With r²SCAN, we obtain for NaBa3AuO6 in #167 a mean atoms-in-molecules (AIM) charge on Na of 0.86 e, a mean atoms-in-molecules (AIM) charge on Ba of 1.56 e, a mean atoms-in-molecules (AIM) charge on Au of 1.55 e and a mean atoms-in-molecules (AIM) charge on O of -1.18 e. With r²SCAN, we obtain for sanbornite (BaSi2O5) a centre of the most intense infrared absorption band of 991 cm-1, an I_IR of the strongest band of 979 km/mol, a sum of IR intensities of 5404 km/mol and a highest polar longitudinal optical phonon frequency of 1175 cm-1. With r²SCAN with HSE06 band edges, we obtain for V on Ca's site in Ca2VO4Cl in Pbcm (site 4d at 0.36 0.53 0.25, in the growth that favours it most) an E_form (E_F at midgap) of 1.50 eV. With r²SCAN, we obtain for Mn2CoSn in Imm2 a Drude plasma energy ħΩ_p of 2.50 eV, a Fermi-surface rms average of v_F of 2.43 ×10⁵ m/s, a product of electrical resistivity ρ and carrier mean free path λ of 21.4 ×10⁻¹⁶ Ω m², a smallest principal plasma frequency of 1.29 eV, a maximum plasma frequency of 3.30 eV and a resistivity–mean free path product along the best axis of 13.0 ×10⁻¹⁶ Ω m². With HSE06, we obtain for OsGa3 in #136 (at 9 GPa) a calculated smallest direct gap of 1.493 eV. With LDA, we obtain for O in C2/m (at 3 GPa) a calculated smallest direct gap of 1.024 eV. With r²SCAN, we obtain for HfZr4N6 in #12 a modulus of elasticity in shear of 150 GPa and an E-modulus of 368 GPa. Calculations on MgZnS2 in P-4m2 with r²SCAN (remark: signs depend on the cell's orientation) yield an electro-optic tensor element r13 of 0.94 pm/V and an electro-optic tensor element r51 of 0.70 pm/V. Calculations on a slab cut parallel to the (110) plane of RuB2 (about 7 Å thick, with P for the outermost B) with PBEsol yield a calculated bandgap energy of 0.00 eV. With r²SCAN+rVV10 with HSE06 band edges, we obtain for the P-62m CaP(10-10)/Pnma CsPbBr3(010) heterojunction a valence band lineup (CaP measured from CsPbBr3) of 0.53 eV. With HSE06, we obtain for Ca2CdSe2F2 in #115 a calculated smallest direct gap of 3.002 eV. With r²SCAN, we obtain for Co3Ni2Pd2 in C2/m a principal EFG component V_zz at the Ni site of 1.36 ×10²¹ V/m², an asymmetry parameter η of the Ni EFG tensor of 0.92, an unsigned quadrupole coupling constant (QCC) of Ni of 5.34 MHz, a maximum nickel nuclear quadrupole resonance (NQR) frequency of 3.02 MHz, a principal EFG component V_zz at the Pd site of 1.52 ×10²¹ V/m² and an asymmetry parameter η of the Pd EFG tensor of 0.17.